DFT results

K2Ca6Si4O15 (#13), V_K
functional: hybrid DFT (HSE06)
remark: further charges may be stable
transition level above valence band (0/-1): 0.73 eV
transition level below conduction band (0/-1): 5.93 eV

ordered GeTe0.8S0.2 (#44)
functional: HSE06 + spin-orbit coupling
undoped carriers of each sign (300 K): 8.1e+14 per cm³
undoped carriers of each sign (600 K): 3.2e+17 per cm³
undoped carriers of each sign (900 K): 3.6e+18 per cm³

Sc2AuGe (#11)
functional: DFT (r2SCAN)
nearest neighbours (Au–Ge): 2.74 Å
nearest neighbours (Sc–Au): 2.81 Å
nearest neighbours (Sc–Ge): 2.81 Å

Tc2RuAl2B2 (#65), spin-orbit: if heavy
functional: anisotropic Eliashberg theory in r2SCAN
superconducting temperature by anisotropic Eliashberg theory in r2SCAN, with any correction for spin-orbit coupling: 1.0 K

Sr2BiFeO6 (#225)
functional: r2SCAN+U
largest spin moment within a sphere: 3.91 μB

Ag3Au4Ge (#139)
functional: DFT (r2SCAN)
electrons per atom (filled shells, Ge 4p): 2.9
band centre from the Fermi level (filled shells, Ge 4p): -4.01 eV

Cu2MgGeTeSe3 (#8)
functional: DFT (r2SCAN)
volume: 23.9 Å³ per atom

TaNbMo2 (Fm-3m)
functional: DFT-PBEsol
remark: doubtful
density of states within about 0.2 eV of the Fermi level: 0.615 states/eV per atom

α-Bi2Mo3O12, Sn_Bi, site 4e at 0.09 0.13 0.42
functional: r2SCAN with HSE06 band edges
transition level above valence band (+1/-1): 2.13 eV
transition level below conduction band (+1/-1): 1.55 eV

SrSn3Se4 (#65)
functional: r2SCAN+rVV10
colour CIELAB (L*): 74
colour CIELAB (a*): -2
colour CIELAB (b*): 0.00
colour CIELAB (C*): 2

KBPO4F (Cc), electrons
functional: HSE06 + spin-orbit coupling
highest power factor over relaxation time (300 K): 3.1 ×10¹⁰ W/(m K² s)
highest power factor over relaxation time (600 K): 8.8 ×10¹⁰ W/(m K² s)
highest power factor over relaxation time (900 K): 16 ×10¹⁰ W/(m K² s)

LaPd2Ag (#59)
functional: DFT (r2SCAN)
reflectance (450 nm): 42 %
reflectance (550 nm): 44 %
reflectance (633 nm): 44 %
reflectance (650 nm): 46 %